{"compound": "HfPdGe", "space_group": "F-43m, cubic", "method": "LDA", "hole mass (harmonic mean over directions) [m_e]": 0.415}
{"compound": "Bi3NbO7", "space_group": "C2221, orthorhombic", "method": "r²SCAN", "remark": "signs depend on the cell's orientation", "second-harmonic coefficient (d14) [pm/V]": -0.25}
{"compound": "Pd2P2O7", "space_group": "C2/m, monoclinic", "method": "r²SCAN", "electron mass (along b) [m_e]": 0.53, "electron mass (at 24° from [101]) [m_e]": 1.1, "electron mass (at 9° from [10−1]) [m_e]": 37}
{"compound": "ordered In0.5Al0.5Te", "space_group": "R-3m, rhombohedral", "method": "MACE-MPA-0 (machine-learned potential)", "lowest optical phonon at the zone centre (negative if imaginary) [cm⁻¹]": 43.10}
{"compound": "VRh3Pt12", "space_group": "P4/mmm, tetragonal", "method": "r²SCAN", "resistivity times mean free path along worst axis [×10⁻¹⁶ Ω m²]": 10.1, "spin polarisation of current [%]": -9}
{"compound": "Ir2Sn3", "space_group": "P63/mmc, hexagonal", "method": "r²SCAN", "unscreened plasma energy of free electrons [eV]": 5.18, "least unscreened plasma energy over polarisations [eV]": 3.23, "lowest plasmon [eV]": 16.47, "sunlight absorbed by an opaque piece [%]": 44, "daylight through a 10 nm film [%]": 30, "width of hyperbolic range [eV]": 0.00}
{"compound": "CoNi3", "space_group": "I4/mmm", "method": "HSE06", "net magnetic moment [μB per atom]": 1.1, "expt.": "Co0.25Ni0.75 (alloy, fcc, Fm-3m): saturation moment per atom 0.876 μB (298 K)"}
{"compound": "tetragonal Mo2B", "space_group": "I4/mcm", "system": "neutral B vacancy, B-rich", "method": "r²SCAN", "remark": "Another defect let the crystal relax to a form that is 6 meV per atom lower, so the crystal may be unstable, though in a metal so small a gain may come from the sampling of k-points", "unrelaxed formation energy [eV]": 2.29, "change of net moment [μB]": 0.0}
{"compound": "alpha-MnSe", "space_group": "Fm-3m", "method": "r²SCAN", "distance to the next valence band of its spin [eV]": 0.00}
{"compound": "BiGaTe", "space_group": "Pm, monoclinic", "system": "absolute temperature 300 K", "method": "r2SCAN+rVV10", "median speed (heat carriers along the best direction) [km/s]": 1.1, "median lifetime (heat carriers along the best direction) [ps]": 26}
{"compound": "Cs2AgCrCl6", "space_group": "P-3m1, trigonal", "method": "r2SCAN+U+rVV10", "energy above hull [meV/atom]": 15, "density [g/cm³]": 3.83}
{"compound": "Ta2PdSe6", "space_group": "C2/m, monoclinic", "method": "r2SCAN with spin–orbit coupling", "remark": "The undoped crystal's own electrons and holes change the coefficient by 10 μV/K or more up to 10²⁰ per cm³ at 300 K, up to 10²⁰ at 600 K and up to 10²¹ at 900 K, and the second set's often at heavier doping and lower temperature too. Those values, of which some even have their sign reversed, hang on the overlap, and on giving electrons and holes the same relaxation time. r2SCAN can close a real gap", "undoped conductivity over relaxation time (third, 300 K) [×10¹⁸ per Ω m s]": 1.5, "undoped conductivity over relaxation time (third, 600 K) [×10¹⁸ per Ω m s]": 1.6, "undoped conductivity over relaxation time (third, 900 K) [×10¹⁸ per Ω m s]": 1.8}
{"compound": "MgLu2O4", "space_group": "Cmce, orthorhombic", "method": "SevenNet-l3i5 (machine-learned potential)", "volume [Å³ per atom]": 12}
{"compound": "K2RaNb2O7", "space_group": "I4/mmm, tetragonal", "method": "r²SCAN", "field gradient Vzz (Nb) [×10²¹ V/m²]": -5.06, "field gradient's asymmetry (Nb)": 0.00, "quadrupole coupling size (Nb) [MHz]": 39.2, "highest NQR line (Nb) [MHz]": 6.53}
{"compound": "Y5Si2Bi2", "space_group": "Cmce, orthorhombic", "method": "r2SCAN+rVV10", "plasma frequency [eV]": 1.86, "rms Fermi velocity [×10⁵ m/s]": 2.50, "resistivity times mean free path [×10⁻¹⁶ Ω m²]": 38.7, "lowest plasma frequency [eV]": 1.20, "highest plasma frequency [eV]": 2.17, "resistivity times mean free path along best axis [×10⁻¹⁶ Ω m²]": 31.4}
{"compound": "SrPd2As2", "space_group": "P4/mmm, tetragonal", "method": "r²SCAN", "permittivity at 633 nm (ε1)": 2.4, "permittivity at 633 nm (ε2)": 12}
{"compound": "wurtz-kesterite Ag2CdSnS4", "system": "Er_Cd defect, growth conditions giving the lowest defect formation energy", "method": "r2SCAN+rVV10 with HSE06 band edges", "formation energy with Fermi level in mid gap [eV]": 0.93}
{"compound": "TiTaMoO6", "space_group": "P-31c, trigonal", "method": "r2SCAN+U", "distance to the next valence band of its spin [eV]": 0.10}
{"compound": "VPd6Sn", "space_group": "P4/mmm, tetragonal", "method": "r²SCAN", "sizes of spin moments (with spin-orbit coupling, V) [μB]": 1.74}
{"compound": "Sc3Al5O12", "space_group": "Ia-3d, cubic", "system": "absolute temperature 300 K", "method": "r²SCAN", "lattice thermal conductivity [W/(m K)]": 5.2, "isotopically pure lattice thermal conductivity [W/(m K)]": 5.5, "lattice thermal conductivity in 100 nm grains [W/(m K)]": 4.0, "lattice thermal diffusivity [mm²/s]": 1.8, "isochoric heat capacity [MJ/(m³ K)]": 2.85, "heat capacity weighted anharmonic linewidth percent of frequency": 2.6}
{"compound": "C32H30Si2", "space_group": "P-1, triclinic", "method": "r2SCAN+rVV10 shifted to the HSE06 gap", "theoretical onset above band gap [eV]": 0.10, "direct absorption at 589 nm [per μm]": 0.39, "efficiency of an ideal solar cell 0.5 μm thick by direct absorption [%]": 19.7}
{"compound": "chalcopyrite ZnSiN2", "method": "PBEsol", "mean electron effective mass [electron masses]": 0.35}
{"compound": "γ-MnO2", "space_group": "C2/m", "method": "r2SCAN+U", "hole mass (at 20° from the normal to the bc plane) [m_e]": 1.9, "hole mass (along b) [m_e]": 3.7, "hole mass (at 20° from c) [m_e]": 5.4}
{"compound": "CsLiPuCl6", "space_group": "P-31c", "method": "r2SCAN+rVV10", "energy above hull [meV/atom]": 45, "cohesive energy [eV/atom]": 3.76, "density [g/cm³]": 3.32, "formation energy with spin-orbit coupling [eV/atom]": -2.214}